Calculated properties

| formula | space group | case | functional | remark | result |
|---|---|---|---|---|---|
| In2Al2P3As | R3m | +1% uniaxial deformation along [0001] | r2SCAN meta-GGA | without LO-TO splitting | highest phonon wavenumber at q = 0 (without LO–TO splitting) 438 cm^-1 |
| RbNaHfF6 | P-31c | - | r2SCAN meta-GGA | - | volume per atom 19.0 Å^3/atom |
| Zr2Nb2CO3 | Cmmm | - | MACE-MPA-0 (machine-learned potential) | doubtful: it relaxed to a cell whose proportions differ from the given one's by over 8% | formation enthalpy -1.79 eV per atom |
| Ba8As5S | I-4 | - | r2SCAN+rVV10 | - | density of states at the Fermi energy 0.79 per eV per atom |
| GaTa4Te4Se4 | F-43m | - | r2SCAN+rVV10 | - | relative change in magnetic moment per unit volumetric strain, (dM/M)/(dV/V) 2.84; bulk modulus −V(∂P/∂V) 66.9 GPa |
| CuNiP2O7 | P-1 | - | HSE06 hybrid DFT | - | theoretical Eg^dir 3.96 eV |
| C12H8FN2O2V | P-1 | - | r2SCAN+rVV10 | - | me* (15° from [10−1]) 3.4 m0; me* (6° from [101]) 14 m0 |
| RuIr2Co | Pmmm | FM configuration | PBEsol+SOC | - | DOS near EF (about ±0.4 eV) 1.136 states/eV per atom; max. atomic spin moment ms 0.946 μ_B; magnitude of the largest atomic orbital magnetic moment 0.058 μ_B |
| Li2ThBr6 | P-31m | - | r2SCAN+rVV10 | - | average QTAIM atomic volume of Li 3.9 Å³; average QTAIM atomic volume of Th 21.0 Å³; average QTAIM atomic volume of Br 38.8 Å³ |
| K3Ti4(CN2)8 | P-3m1 | - | r2SCAN meta-GGA | the magnetic order is undecided | net magnetic moment μ 0.10 μ_B/atom |
| Ca2ScAlS5 | Cmc21 | at 600 K | r2SCAN meta-GGA | - | phonon frequency below which 50% of the heat is carried for a grain size of 100 nm 94 cm^-1; phonon frequency below which 90% of the heat is carried for a grain size of 100 nm 291 cm^-1 |
| ScGa2AlN4 | Cmmm | +3% biaxial strain in the (010) plane | mBEEF | - | strain energy Es 18.12 meV per atom; ⟨σ∥⟩ (tension positive) 8.079 GPa |
| LaRhGa3 | Fmm2 | - | HISS | - | DOS near EF (about ±0.4 eV) 0.449 states/eV per atom |
| ErIBr2 | C2/m | - | r2SCAN+rVV10 | - | volume per atom 36.4 Å^3/atom |
| TiGeSi | Cmcm | (0 1 0) face, top layer Ge, then Ti | r2SCAN meta-GGA | - | tensile surface stress τ averaged over in-plane directions 2.1 N/m |
| orthorhombic YFeO3 | Pnma | (0 0 1) face, film thickness 10.3 Å | HSE06 hybrid DFT | doubtful: the run may have ended in a false, metastable or unconverged electronic or spin state | CBM depth below vacuum 2.97 eV |
| Sn2MoO7 | P21/c | - | r2SCAN+rVV10 | - | ρ 6.14 g/cm3; energy relative to competing phases 26 meV per atom; crystal binding energy relative to isolated atoms 5.27 eV per atom |
| InF2 | C2/c | (1 1 -1) face, top layer F, then half a plane of In and F | r2SCAN meta-GGA | - | tensile surface stress τ averaged over in-plane directions 0.1 N/m |
| NdPt2B2C | I4/mmm | - | r2SCAN meta-GGA | - | α²F-weighted log-average phonon energy from r2SCAN 21.5 meV; defect-free London length λL with the r2SCAN functional 53 nm; clean-limit coherence length (r2SCAN) 30 nm; relative width of the superconducting gap distribution on the Fermi surface (r2SCAN functional) 82 %; λ⟨ω²⟩ (r2SCAN) 1400 meV² |
| amorphous Si0.73Ge0.27Ox | - | - | r2SCAN+rVV10 | a learned potential made the glass; the cells have voids | mass density 2.61 g/cm3 |
| La4AgGeN | Cmcm | - | r2SCAN meta-GGA | - | L* (CIELAB colour) 73; a* (CIELAB colour) 1; CIELAB b* 2; CIELAB chroma C* 2 |
| KAgTeF6 | P3 | - | r2SCAN shifted to the HSE06 gap | - | direct absorption edge (α = 1 μm⁻¹) 5.41 eV; theoretical absorption edge offset above Eg 0.16 eV; direct absorption edge (α = 10 μm⁻¹) 6.26 eV; direct absorption coefficient at 589 nm 0.00 per μm; η_max of an ideal 0.5 μm thick solar cell (direct transitions only) 0.0 % |
| Sn2PtSe6 | R-3 | sheet, layer count 1 | rev-vdW-DF2 | doubtful: two programs disagree under rev-vdW-DF2 | conduction-band effective mass 0.66 m0 |
| GdPd2Ag | P4/mmm | - | r2SCAN meta-GGA | - | ε at σ_max in tension 32 %; ideal tensile strength in the [001] direction 22.72 GPa |